{"compound": "Ga4SnS7", "space_group": "Pc", "method": "revPBE+D3", "remark": "D3 may have made this false", "unit cell volume [Å³]": 539.8, "number of atoms in the cell": 24}
{"compound": "Br2F5K3Mn2", "space_group": "I4/mmm, #139", "method": "r²SCAN+U", "unit cell volume [Å³]": 455.8, "number of atoms in the cell": 24}
{"compound": "LuPaIr2", "space_group": "P21/c", "method": "PBEsol", "unit cell volume (16 atoms) [Å³]": 318.9, "volume per atom [Å³]": 19.93}
{"compound": "CFe6Hf3Sn2", "space_group": "P-3m1, #164", "method": "PET-OMat-S (machine-learned potential)", "unit cell volume [Å³]": 166.6, "number of formula units Z": 1}
{"compound": "As3Ga2In", "space_group": "P3m1, #156", "method": "LDA", "unit cell volume [Å³]": 144.1, "number of formula units Z": 1, "volume per atom [Å³]": 24.02}
{"compound": "CdGe2MgO6", "space_group": "R3, #146", "method": "PBE", "unit cell volume (hexagonal axes) [Å³]": 328.1, "number of formula units Z": 3}
{"compound": "Si5Zn3", "space_group": "R-3m, #166", "method": "MACE-MPA-0 (machine-learned potential)", "unit cell volume (hexagonal axes) [Å³]": 378.1, "number of formula units Z": 3, "volume per atom [Å³]": 15.75}
{"compound": "GaAlNAs", "space_group": "P2221", "method": "PET-OMat-S (machine-learned potential)", "unit cell volume (Z = 2) [Å³]": 132.7}
{"compound": "SrSiO3", "space_group": "Pm-3m", "method": "r²SCAN", "unit cell volume (5 atoms) [Å³]": 48.95, "volume per atom [Å³]": 9.790}
{"compound": "cubic CdF3K", "space_group": "Pm-3m, #221", "method": "PBEsol", "unit cell volume (Z = 1) [Å³]": 84.03, "volume per atom [Å³]": 16.81}
{"compound": "Al3BN4", "space_group": "P-43m", "method": "TPSS", "unit cell volume [Å³]": 74.56, "number of formula units Z": 1}
{"compound": "Ag2AuPt", "space_group": "R-3m, #166", "method": "PBEsol", "unit cell volume (hexagonal axes, Z = 3) [Å³]": 193.7, "volume per atom [Å³]": 16.14}
{"compound": "Ru2Ti", "space_group": "P-1, #2", "method": "r²SCAN", "unit cell volume (Z = 24) [Å³]": 1019}
{"compound": "Ba2F14Fe2Zn", "space_group": "Pc, #7", "method": "r²SCAN+U", "unit cell volume (Z = 2) [Å³]": 520.6}
{"compound": "CuNi7Rh2", "space_group": "P-1, #2", "method": "r²SCAN", "unit cell volume [Å³]": 114.1, "number of atoms in the cell": 10}
{"compound": "Bi2Te3", "space_group": "R-3c", "method": "PBEsol", "unit cell volume (hexagonal axes, 30 atoms) [Å³]": 1118}